Computed values

When PdMg3Y3Ge2 (P-62m) is calculated with r2SCAN, the main component Vzz of the EFG tensor at Pd is 6.40 ×10²¹ V/m², the EFG asymmetry parameter η at the Pd site is 0.00, the magnitude of CQ(Pd) is 102 MHz, the highest zero-field quadrupole resonance frequency of the Pd nuclei is 30.6 MHz, the main component Vzz of the EFG tensor at Ge is -4.76 ×10²¹ V/m² and the EFG asymmetry parameter η at the Ge site is 0.00. When C4H5O2N3 (P21) is calculated with r2SCAN+rVV10, the energy above the convex hull is 168 meV atom⁻¹, the atomisation energy per atom is 4.84 eV/atom and the volumetric mass density is 1.78 g/cc. When RhNiTa2 (P4mm) is calculated with r2SCAN, the Fermi-level density of states is 0.47 per eV per atom. When V8K2O21 (C2/m) is calculated with r2SCAN, the volumetric mass density is 3.44 g/cc.